DFT results

When CsHg2Br [P21/m] is calculated with r2SCAN+rVV10, the electron DOS mass mde is 0.91 mₑ, the effective conduction band density of states (300 K) is 2.2e+19 per cm³, the gap to the next-higher conduction band is 0.00 eV, the valence-band hole effective mass is 0.87 mₑ, the m*_DOS,h is 1.9 mₑ and the Nv at 300 K is 6.5e+19 per cm³.
When FeIn2TiO6 [P1] is calculated with r2SCAN+U, the iron electric field gradient (Vzz) is 16.8 ×10²¹ V/m², the EFG asymmetry parameter η at the Fe site is 0.14, the titanium electric field gradient (Vzz) is 2.22 ×10²¹ V/m², the EFG asymmetry parameter η at the Ti site is 0.47, the Ti quadrupolar coupling constant CQ (absolute value) is 13.3 MHz and the highest Ti NQR frequency is 2.77 MHz.
When a MgO(100) [Fm-3m]/Cs2O(10-14) [R-3m] stack, coincidence cell 3 is calculated with r2SCAN+rVV10, the work of separation is 0.595 J/m², the shortest interfacial contact distance is 2.07 angstrom and the interface dipole (ID) is 2.46 eV.
We ran r2SCAN+U+rVV10 on Cs4NaCr3Br12 [Im-3m] and found that its saturation magnetic polarisation Js is 0.21 T and its spin polarization P at the Fermi energy is 100 %.
We ran HSE06 hybrid DFT on the O–Nb complex (O_i–Nb_Zr) in monoclinic zirconium(IV) oxide (remark: Nb_Zr–O_i(-3) is lower with its parts further apart; the host may rearrange around Nb_Zr–O_i(-3)) and found that its ε(2-/3-) − Ev is 4.99 eV and its Ec − ε(2-/3-) is 0.22 eV.
We ran r2SCAN meta-GGA on SrV2F12 [P-4m2] and found that its no is 1.527 and its refractive index nc (E ∥ c) is 1.514.
We ran r2SCAN+rVV10 on K2UTiTe4 [P2/m] and found that its saturation magnetic polarisation Js is 0.18 T.
We ran r2SCAN meta-GGA on Mn4SbSe8 [R-3m] and found that its Bader volume averaged over Mn sites is 11.0 Å³, its Bader volume averaged over Sb sites is 21.7 Å³ and its Bader volume averaged over Se sites is 30.5 Å³.
When CdS(100) [F-43m] on top of SnSe(010) [Cmcm] is calculated with r2SCAN+rVV10 with HSE06 band edges, the barrier height for holes going from CdS to SnSe is -1.34 eV and the barrier height for electrons going from SnSe to CdS is 0.279 eV.
When In2NpO6 [P4_2/mnm] is calculated with r2SCAN+U, the E above hull is 7 meV/atom and the crystallographic density Dx is 7.75 g/cm^3.
When Bi4I [C2/m] is calculated with r2SCAN+rVV10, the elastic constant C44 is 9.8 GPa, the elastic constant C55 is 10.0 GPa, the elastic constant C66 is 9.5 GPa, the elastic constant C15 is -1.0 GPa, the elastic constant C25 is -2.0 GPa and the elastic constant C35 is -4.4 GPa.
We ran r2SCAN meta-GGA on V3Mo4 [R-3] and found that its ρλ along the worst axis is 7.68 ×10⁻¹⁶ Ω m².
We ran r2SCAN + spin-orbit coupling on Co4PdPt3 [C2/m] and found that its magnetization due to electron spin is 1.02 T.
We ran RPBE on A15 Nb3Ga and found that its hydrogen adsorption energy calculated with the RPBE functional is -0.93 eV.
We ran r2SCAN+rVV10 with HSE06 band edges on SrBi2Ta2O9(100) [Cmc2_1] on top of BaTiO3(100) [Amm2] and found that its barrier height for holes going from SrBi2Ta2O9 to BaTiO3 is 0.477 eV and its barrier height for electrons going from BaTiO3 to SrBi2Ta2O9 is 0.698 eV.
We ran r2SCAN meta-GGA on MnPdCu2 [P4/mmm] and found that its bulk elastic modulus is 150 GPa.